When RbTaF3 (space group #221) is calculated with r2SCAN meta-GGA, the cell volume V (Z = 1) is 79.99 Å³ and the volume per atom is 16.00 Å³.
We ran r²SCAN+rVV10 on Cu3NbS4 (space group #23) and found that its cell volume V (Z = 2) is 302.6 Å³.
When NiCo3Al4 (space group #123) is calculated with PET-OMat-S (machine-learned potential), the cell volume V (8 atoms) is 93.73 Å³.
We ran r2SCAN meta-GGA on Si (space group Pm-3n) and found that its cell volume V is 114.1 Å³, its number of atoms in the cell is 8 and its volume per atom is 14.26 Å³.
When Cs4PtTe (space group #31) is calculated with r²SCAN+rVV10, the cell volume V (Z = 2) is 532.8 Å³ and the volume per atom is 44.40 Å³.
When PbVNSb (space group #156) is calculated with PET-OMat-S (machine-learned potential), the cell volume V (4 atoms) is 82.76 Å³.
When Au4Cu4Ge (space group #139) is calculated with DFT-LDA, the cell volume V (18 atoms) is 258.2 Å³.
When Cs3AuO (space group #62) is calculated with r2SCAN meta-GGA, the cell volume V is 750.2 Å³, the number of atoms in the cell is 20 and the volume per atom is 37.51 Å³.